Calculated properties

zinc germanium phosphide (101)/copper gallium sulfide (101) junction, lattice match 2 | r²SCAN+rVV10 | separation work: 1.25 J m⁻² | smallest atom-to-atom distance between the two slabs: 2.18 Å
I-42d CuBS2(101) on P-1 HfZrO4(001) [baddeleyite (001)] | r²SCAN+rVV10 | separation work: 0.921 J m⁻² | shortest nearest-neighbour distance across the interface: 1.87 Å | interface dipole (ID): 0.128 eV
Hf$_3$Al$_3$C$_5$(0001)/iridium oxide (101) junction | r²SCAN+rVV10 | separation work: 4.32 J m⁻² | shortest nearest-neighbour distance across the interface: 1.75 Å | contact potential difference V$_{CPD}$: -1.55 eV
FeAl$_3$Si$_2$(001)/potassium chloride (100) junction | r²SCAN+rVV10 (remark: this method failed a lab check: work of separation) | separation work: 0.477 J m⁻²
YPd$_3$(110)/zinc silicon arsenide (101) junction | r²SCAN+rVV10 (remark: this method failed a lab check: work of separation) | separation work: 2.27 J m⁻²
platinum diselenide (0001)/MgB$_9$N(0001) junction | r²SCAN+rVV10 (remark: this method failed a lab check: work of separation) | separation work: 0.76 J m⁻²
LiZn(100)/cadmium telluride (100) junction | r²SCAN+rVV10 (remark: this method failed a lab check: work of separation) | separation work: 1.33 J m⁻²
Pm-3m ZrIr3(100) on Fm-3m MgSe(100) | r²SCAN+rVV10 (remark: this method failed a lab check: work of separation) | separation work: 1.92 J m⁻²
strontium yttrium oxide (001)/strontium selenide (100) junction | r²SCAN+rVV10 | separation work: 0.70 J m⁻² | shortest nearest-neighbour distance across the interface: 2.39 Å | interface dipole (ID): -0.01 eV
beryllium sulfide (111)B/tungsten diselenide (0001) junction | r²SCAN+rVV10 | separation work: 0.551 J m⁻² | shortest nearest-neighbour distance across the interface: 2.26 Å | interface dipole (ID): 1.24 eV
P63/mmc Ta2AlC(0001) on P63mc GaN(0001)B, fit 3 | r²SCAN+rVV10 (remark: this method failed a lab check: work of separation) | separation work: 4.42 J m⁻²
barium fluoride (111)/YCuS$_2$(101) junction, lattice match 3 | r²SCAN+rVV10 | separation work: 0.644 J m⁻² | shortest nearest-neighbour distance across the interface: 2.02 Å | interface dipole (ID): -1.31 eV